{"compound": "Fe3Ni6Ga intermetallic", "space_group": "P2_1/m", "method": "DFT (r2SCAN)", "E_above_hull [meV atom⁻¹]": 27, "E_coh per atom [eV/atom]": 4.63, "D(EF) [per eV per atom]": 0.59, "Sommerfeld constant without mass enhancement [mJ/(mol K²)]": 13.9, "calculated density [g/cm^3]": 8.74}
{"compound": "amorphous Sb11Ge10Se79", "method": "r2SCAN+rVV10", "remark": "a learned potential made the glass", "S_vib at T = 300 K [k_B per atom]": 5.23, "energy of zero-point motion [meV atom⁻¹]": 24.9}
{"compound": "MgCoAs (magnesium cobalt arsenide)", "space_group": "Pnma", "system": "(010)-oriented surface, 5.9 Å thick", "method": "PBEsol+DMFT", "γel [mJ/(mol K²)]": 10.641}
{"compound": "WPd2 intermetallic", "space_group": "Immm", "system": "+3% isotropic strain within the (001) plane", "method": "PBEsol+DMFT", "γel [mJ/(mol K²)]": 4.371}
{"compound": "MgYAu2 intermetallic", "space_group": "Fm-3m", "method": "DFT (PBEsol)", "lowest zone-centre optic mode frequency (negative when imaginary) [cm^-1]": 59.85, "average linear CTE at 300 K [ppm/K]": 14.70, "overall Grueneisen parameter (T = 300 K)": 2.064, "heat capacity at 300 K under constant pressure [J/(mol K)]": 100.56, "third-law entropy at 298.15 K [J/(mol K)]": 181.64}
{"compound": "Nb2VB6 (niobium vanadium boride)", "space_group": "P6/mmm", "method": "DFT (r2SCAN)", "E_above_hull [meV atom⁻¹]": 21, "E_coh per atom [eV/atom]": 6.82, "D(EF) [per eV per atom]": 0.29, "Sommerfeld constant without mass enhancement [mJ/(mol K²)]": 6.12, "calculated density [g/cm^3]": 6.28}
{"compound": "Sc4CoPd2Zn intermetallic", "space_group": "R-3m", "method": "PBEsol+DMFT", "γel [mJ/(mol K²)]": 12.360}
{"compound": "Ti2V4Ga3N3", "space_group": "C2/c", "method": "DFT (r2SCAN)", "E_above_hull [meV atom⁻¹]": 18, "E_coh per atom [eV/atom]": 5.28, "D(EF) [per eV per atom]": 0.35, "Sommerfeld constant without mass enhancement [mJ/(mol K²)]": 10.0, "calculated density [g/cm^3]": 6.29}
{"compound": "Nb2VCN2", "space_group": "Cm", "method": "PBEsol+DMFT", "γel [mJ/(mol K²)]": 8.364}
{"compound": "Ru7IrB16 (ruthenium iridium boride)", "space_group": "Imm2", "method": "a learned potential, harmonic, on a structure that the potential relaxed and DFT didn't", "upper-to-lower edge frequency ratio of the lowest phonon band gap (machine-learning potential, 1 if no gap)": 1.45, "MLIP zero-point energy E_ZPE [meV atom⁻¹]": 87.6, "vibrational entropy at 298 K by a learned potential [J/(mol K)]": 324}
{"compound": "YZnAl2 intermetallic", "space_group": "Cmcm", "method": "DFT (r2SCAN)", "E_above_hull [meV atom⁻¹]": 111, "E_coh per atom [eV/atom]": 3.59, "D(EF) [per eV per atom]": 0.60, "Sommerfeld constant without mass enhancement [mJ/(mol K²)]": 5.64, "calculated density [g/cm^3]": 4.52}
{"compound": "CsMnCl3", "space_group": "R-3m", "method": "r2SCAN+U+rVV10", "isochoric molar heat capacity at 50 K [J/(mol K)]": 53.5, "isochoric molar heat capacity at 100 K [J/(mol K)]": 91.5, "isochoric molar heat capacity at 200 K [J/(mol K)]": 114.0, "isochoric molar heat capacity at 298 K [J/(mol K)]": 119.5, "isochoric molar heat capacity at 600 K [J/(mol K)]": 123.5, "isochoric molar heat capacity at 1000 K [J/(mol K)]": 124.0}
{"compound": "Sc2Co3Pt intermetallic", "space_group": "R-3m", "method": "PBEsol+DMFT", "γel [mJ/(mol K²)]": 26.532}
{"compound": "HfNbCN", "space_group": "Pmma", "method": "PBEsol+DMFT", "γel [mJ/(mol K²)]": 2.384}
{"compound": "Bi6WO12", "space_group": "R-3", "method": "r2SCAN+rVV10", "equilibrium volume at 300 K [Å3/atom]": 15.31, "density ρ at T = 300 K [g/cm^3]": 9.30, "static-lattice bulk modulus [GPa]": 81, "bulk modulus B at 0 K [GPa]": 80, "bulk modulus B at 300 K [GPa]": 75, "heat capacity at constant pressure (T = 300 K) [J/(mol K)]": 401}
{"compound": "YV2Ga4 intermetallic", "space_group": "I4/mmm", "method": "PBEsol+DMFT at 600 K with a fixed double counting", "DMFT magnetic-ion character of the band-edge states (lesser of the two edge values, 0 if there is no gap or a broad band defines it) [%]": 0.00, "electronic heat capacity coefficient by DMFT [mJ/(mol K²)]": 13.44}
{"compound": "PbZrO4 (lead zirconium oxide)", "space_group": "I4_1/a", "method": "a learned potential, harmonic, at constant volume, without any electrons' part, on a structure that the potential relaxed and DFT didn't", "constant-volume heat capacity CV at 298 K (MLIP, harmonic approximation) [J/(mol K)]": 115.2}
{"compound": "La3Rh2Pd2Ge4 (lanthanum rhodium palladium germanide)", "space_group": "Immm", "method": "DFT (r2SCAN)", "E_above_hull [meV atom⁻¹]": 76, "E_coh per atom [eV/atom]": 5.16, "D(EF) [per eV per atom]": 0.60, "Sommerfeld constant without mass enhancement [mJ/(mol K²)]": 15.5, "calculated density [g/cm^3]": 8.11}
{"compound": "Sc4Ru3Ir intermetallic", "space_group": "Im-3m", "method": "DFT (PBEsol)", "average linear CTE at 300 K [ppm/K]": 8.638, "overall Grueneisen parameter (T = 300 K)": 1.724, "heat capacity at 300 K under constant pressure [J/(mol K)]": 192.32, "third-law entropy at 298.15 K [J/(mol K)]": 249.68}
{"compound": "EuAuCd intermetallic", "space_group": "Pnma", "method": "DFT (r2SCAN)", "E_above_hull [meV atom⁻¹]": 0.0, "E_coh per atom [eV/atom]": 2.91, "D(EF) [per eV per atom]": 0.70, "Sommerfeld constant without mass enhancement [mJ/(mol K²)]": 4.92, "calculated density [g/cm^3]": 10.3, "heat of formation with spin-orbit effects included [eV/atom]": -0.694}
{"compound": "Sc2HfZr3N6", "space_group": "C2/m", "method": "DFT (r2SCAN)", "E_above_hull [meV atom⁻¹]": 10, "E_coh per atom [eV/atom]": 7.07, "D(EF) [per eV per atom]": 0.26, "Sommerfeld constant without mass enhancement [mJ/(mol K²)]": 7.4, "calculated density [g/cm^3]": 7.39, "heat of formation with spin-orbit effects included [eV/atom]": -2.050}
{"compound": "Ir2RhAl8 intermetallic", "system": "(001) slab, thickness: approx. 11 Å, indexing: ordered cell", "method": "PBEsol+DMFT", "γel [mJ/(mol K²)]": 8.21}
{"compound": "ThCN", "space_group": "C2/m", "method": "DFT (r2SCAN)", "vibrational entropy at 50 K [J/(mol K)]": 6.0, "vibrational entropy at 100 K [J/(mol K)]": 20.4, "vibrational entropy at 200 K [J/(mol K)]": 48.6, "vibrational entropy at 298 K [J/(mol K)]": 70.8, "vibrational entropy at 600 K [J/(mol K)]": 115.8, "vibrational entropy at 1000 K [J/(mol K)]": 151.8}
{"compound": "Hf2ZrV3N6 (hafnium zirconium vanadium nitride)", "space_group": "P-62m", "method": "PBEsol+DMFT", "γel [mJ/(mol K²)]": 16.45}
{"compound": "Sc4Pd2CuIn intermetallic", "space_group": "R-3m", "method": "DFT (r2SCAN)", "E_above_hull [meV atom⁻¹]": 38, "E_coh per atom [eV/atom]": 4.46, "D(EF) [per eV per atom]": 0.60, "Sommerfeld constant without mass enhancement [mJ/(mol K²)]": 11.28, "calculated density [g/cm^3]": 6.32}
{"compound": "Zr2CN", "space_group": "P4/mmm", "method": "DFT (r2SCAN)", "isochoric molar heat capacity at 50 K [J/(mol K)]": 7.2, "isochoric molar heat capacity at 100 K [J/(mol K)]": 28.4, "isochoric molar heat capacity at 200 K [J/(mol K)]": 60.4, "isochoric molar heat capacity at 298 K [J/(mol K)]": 76.8, "isochoric molar heat capacity at 600 K [J/(mol K)]": 93.2, "isochoric molar heat capacity at 1000 K [J/(mol K)]": 97.2}
{"compound": "MoCoNi3 intermetallic", "space_group": "Cm", "method": "PBEsol+DMFT", "γel [mJ/(mol K²)]": 19.195}
{"compound": "Y3Pd4In4 intermetallic", "space_group": "Immm", "method": "DFT (r2SCAN)", "E_above_hull [meV atom⁻¹]": 70, "E_coh per atom [eV/atom]": 4.27, "D(EF) [per eV per atom]": 0.58, "Sommerfeld constant without mass enhancement [mJ/(mol K²)]": 15.1, "calculated density [g/cm^3]": 8.00}
{"compound": "Ca2YSnN (calcium yttrium tin nitride)", "space_group": "P4/mmm", "method": "DFT (r2SCAN)", "E_above_hull [meV atom⁻¹]": 64, "E_coh per atom [eV/atom]": 4.45, "D(EF) [per eV per atom]": 0.03, "Sommerfeld constant without mass enhancement [mJ/(mol K²)]": 0.40, "calculated density [g/cm^3]": 4.44, "heat of formation with spin-orbit effects included [eV/atom]": -1.180}
{"compound": "orthorhombic LaTiO3", "space_group": "Pnma", "system": "under +6.75% shear between [010] and [001]", "method": "PBEsol+DMFT", "γel [mJ/(mol K²)]": 11.135}
{"compound": "MnPd5Au6 intermetallic", "space_group": "Cmmm", "method": "DFT (r2SCAN)", "E_above_hull [meV atom⁻¹]": 9, "E_coh per atom [eV/atom]": 3.89, "D(EF) [per eV per atom]": 0.38, "Sommerfeld constant without mass enhancement [mJ/(mol K²)]": 10.7, "calculated density [g/cm^3]": 15.14, "heat of formation with spin-orbit effects included [eV/atom]": -0.210}
{"compound": "Sr2Ir3Ge", "space_group": "R-3m", "method": "DFT (r2SCAN)", "E_above_hull [meV atom⁻¹]": 115, "E_coh per atom [eV/atom]": 5.22, "D(EF) [per eV per atom]": 0.53, "Sommerfeld constant without mass enhancement [mJ/(mol K²)]": 7.50, "calculated density [g/cm^3]": 11.98, "heat of formation with spin-orbit effects included [eV/atom]": -0.395}